amorphous Si72Ca17Y11 oxide
functional: r2SCAN+rVV10
remark: a learned potential made the glass
vibrational specific heat (harmonic, T = 500 K): 0.861 J/g·K
vibrational specific heat (harmonic, T = 600 K): 0.910 J/g·K

Y3Mg3PdSi2 (P-62m)
functional: DFT-r2SCAN
λ at the reflectance dip: 520 nm
R_min at the reflectivity dip: 47 %

Na2BaCeSe4 (P2/m)
functional: r2SCAN+rVV10
E_form: -1.8 eV/atom

La6Ge3Se14 (P3)
functional: r2SCAN + SOC
magnitude of the valence-band spin splitting: 4 meV
spin splitting of the conduction band: 6 meV

MgTiTa (P4/nmm)
functional: DFT-r2SCAN
N(E_F) with SOC: 0.81 per eV per atom
binding energy per atom relative to free atoms (SOC included): 4.56 eV/atom

Pd7P3 (R-3)
functional: DFT-r2SCAN
interband imaginary permittivity ε″ at 0.5 eV: 71
interband imaginary permittivity ε″ at 0.75 eV: 53
interband imaginary permittivity ε″ at 1 eV: 41
interband imaginary permittivity ε″ at 1.25 eV: 29
interband imaginary permittivity ε″ at 1.5 eV: 23
interband imaginary permittivity ε″ at 2 eV: 15

HgCrSbCl6 (P312)
functional: r2SCAN+U+rVV10
cell volume per atom: 33 A^3/atom

Sr2Pt4SnSb3 (P-4m2)
functional: DFT-r2SCAN
minimum Pt–Sb interatomic distance: 2.64 angstrom
minimum Pt–Sn interatomic distance: 2.69 angstrom
minimum Sr–Pt interatomic distance: 3.47 angstrom

La3AuGa3Ge2 (P-62m)
functional: DFT-PBEsol
lowest zone-center optical phonon frequency (negative if imaginary): 40.85 1/cm

HfTa2Nb3 (P4/mmm)
functional: DFT-r2SCAN
Hf 5d PDOS per atom integrated over occupied states: 3.0
hafnium 5d band centre (filled states only, Fermi level at zero): -1.45 eV
Ta 5d PDOS per atom integrated over occupied states: 4.0
tantalum 5d band centre (filled states only, Fermi level at zero): -1.67 eV
Nb 4d PDOS per atom integrated over occupied states: 4.3
niobium 4d band centre (filled states only, Fermi level at zero): -1.64 eV

SrPtCuGa5 (Imm2)
functional: DFT-r2SCAN
incompressibility: 80 GPa

FrRbVSe3 (C2/m)
functional: r2SCAN+rVV10
E_form: -1.2 eV/atom

Ca3IrAg2 (Cmmm)
functional: DFT-r2SCAN
average Bader volume of Ca: 13.9 Å^3
average Bader volume of Ir: 33.6 Å^3
average Bader volume of Ag: 31.1 Å^3

Rb2Na2CeO4 (C2/m)
functional: DFT-r2SCAN
mean Bader charge on rubidium atoms: 0.80 e
mean Bader charge on sodium atoms: 0.84 e
mean Bader charge on cerium atoms: 2.25 e
mean Bader charge on oxygen atoms: -1.38 e

AgCoIrF6 (P-31c)
functional: r2SCAN+U
modulus of rigidity: 14.9 GPa
elastic modulus (E): 40.9 GPa
Poisson's ratio ν: 0.37
ρ_calc: 6.08 g/cm3
B: 46.3 GPa
elastic anisotropy (universal index): 1.1

LaZrCo2Si2 (P-3m1)
functional: MACE-MPA-0 (machine-learned potential)
E_form: -0.7 eV/atom